Simulation summary

tetragonal AuPd15Ti4 in P4/mmm, tetragonal by r²SCAN -> calculated density 11.03 g cm⁻³, ΔE vs. competing phases -4 meV atom⁻¹, crystal binding energy relative to isolated atoms 4.75 eV per atom, DOS(EF) 0.28 per eV per atom
Nb3Rh in Pm-3n, +1% biaxial strain in the (111) plane by MS1 -> density of states within about 0.2 eV of the Fermi energy 0.679 states/eV per atom, strain energy 2.728 meV atom⁻¹, average in-plane normal stress (+ tensile, − compressive) 2.872 GPa
(Nb0.9375Bi0.0625)2O5 in C2/c, monoclinic, random alloy by HSE06 -> calculated band gap in the presence of spin-orbit coupling 3.32 eV
Fm-3m TiN (100)/P63mc BeO (10-10) stack by r2SCAN+rVV10 with HSE06 band edges (remark: this method failed a lab check: a barrier's change between two metals on one substrate) -> Ec − EF at the interface 4.41 eV, EF − Ev at the interface 5.19 eV
(010) orthorhombic ordered Cd0.5Zn0.5Se surface in Pmn21, orthorhombic, terminated by Zn over Se, from the bulk band edges by r2SCAN+rVV10 -> surface electron affinity χ 4.62 eV
Ca2MgRhO6 in R-3, -3.6% biaxial strain in the (0001) plane, other dimensions held by PBEsol+DMFT (remark: not the ground state) -> max. long-lived d moment (PM state) 1.065 μB, largest equal-time local magnetic moment of any d shell 1.820 μB
(110) α′-InAg3 surface in Pm-3m, cubic by r²SCAN -> work function φ 4.22 eV
ferroelectric perovskite cadmium metatitanate in Pna21, orthorhombic by r2SCAN shifted to the HSE06 gap -> refractive index extrapolated to infinite wavelength 2.33, high-frequency dielectric constant 5.42, n(589 nm) 2.42, Δn (long-wavelength limit) 0.031, birefringence at 589 nm 0.038, Abbe number (νd) 19